{"compound": "CsNbWO6", "space_group": "Imma, no. 74", "method": "MACE-MPA-0+D3(BJ) (machine-learned potential)", "cell volume V (36 atoms) [Å³]": 578.1, "volume per atom [Å³]": 16.06}
{"compound": "Mg4Se3O", "space_group": "Pm-3m, no. 221", "method": "vdW-DF2", "cell volume V [Å³]": 154.8, "number of atoms in the cell": 8}
{"compound": "SrPtHg3Te", "space_group": "Cmcm, no. 63", "method": "r2SCAN meta-GGA", "cell volume V (48 atoms) [Å³]": 1318}
{"compound": "CsBaBr3", "space_group": "I4/mcm, no. 140", "method": "DFT-LDA", "cell volume V [Å³]": 823.4, "number of atoms in the cell": 20}
{"compound": "PoCl", "space_group": "C2/m, no. 12", "method": "rVV10", "cell volume V [Å³]": 498.9, "number of atoms in the cell": 16}
{"compound": "LiAlS2", "space_group": "I-42d", "method": "HSE06 hybrid DFT", "cell volume V (Z = 4) [Å³]": 315.7}
{"compound": "TaRh2", "space_group": "Cmcm, no. 63", "method": "r2SCAN meta-GGA", "cell volume V [Å³]": 180.5, "number of formula units Z": 4}
{"compound": "IrRhPt2O8", "space_group": "Pmmm, no. 47", "method": "MACE-MPA-0 (machine-learned potential)", "cell volume V [Å³]": 134.2, "number of formula units Z": 1}
{"compound": "titanium pyroarsenate", "space_group": "P21/c, no. 14", "method": "HSE06 hybrid DFT", "cell volume V (Z = 4) [Å³]": 566.8}
{"compound": "Cs3SO4F", "space_group": "P-43m, no. 215", "method": "DFT (PBEsol)", "cell volume V [Å³]": 204.0, "number of atoms in the cell": 9}
{"compound": "fcc gold", "method": "SCAN", "cell volume V [Å³]": 68.32, "number of atoms in the cell": 4, "volume per atom [Å³]": 17.08}
{"compound": "CoNi2Fe2", "space_group": "R3m, no. 160", "method": "PET-OMat-S (machine-learned potential)", "cell volume V (hexagonal axes, 15 atoms) [Å³]": 167.1}
{"compound": "Nb2W3", "space_group": "C2/m, no. 12", "method": "DFT (PBE)", "cell volume V (Z = 2) [Å³]": 167.1}
{"compound": "MoRu3Ni2", "space_group": "Amm2, no. 38", "method": "MACE-MPA-0 (machine-learned potential)", "cell volume V (12 atoms) [Å³]": 159.9}
{"compound": "MgCdZnSe3", "space_group": "P3m1, no. 156", "method": "HSE06 hybrid DFT", "cell volume V [Å³]": 156.8, "number of formula units Z": 1}
{"compound": "NaFe4Sb12", "space_group": "P1, no. 1", "method": "r2SCAN meta-GGA", "cell volume V [Å³]": 416.5, "number of atoms in the cell": 17}
{"compound": "ZrSi2", "space_group": "Cmcm", "method": "mBEEF", "cell volume V [Å³]": 197.9, "number of formula units Z": 4}
{"compound": "L12 YPd3", "space_group": "Pm-3m", "method": "r2SCAN meta-GGA", "cell volume V [Å³]": 68.67, "number of atoms in the cell": 4, "volume per atom [Å³]": 17.17}
{"compound": "KCdGaSb2", "space_group": "Pnma, no. 62", "method": "HSE06+D3", "cell volume V (20 atoms) [Å³]": 585.4, "volume per atom [Å³]": 29.27}
{"compound": "Au5Pd", "space_group": "P4/mmm, no. 123", "method": "PET-OMat-S (machine-learned potential)", "cell volume V (6 atoms) [Å³]": 104.8}
{"compound": "H-phase Ti2AlN", "method": "HSEsol", "cell volume V [Å³]": 101.3, "number of formula units Z": 2, "volume per atom [Å³]": 12.66}
{"compound": "Al2InGaP4", "space_group": "P-42m", "method": "PBE+D3", "cell volume V [Å³]": 176.6, "number of atoms in the cell": 8}
{"compound": "cubic perovskite potassium trifluoronickelate", "method": "MACE-MPA-0 (machine-learned potential)", "cell volume V [Å³]": 67.40, "number of atoms in the cell": 5}
{"compound": "Ca3SiSe", "space_group": "Imma", "method": "r2SCAN meta-GGA", "cell volume V [Å³]": 618.5, "number of atoms in the cell": 20}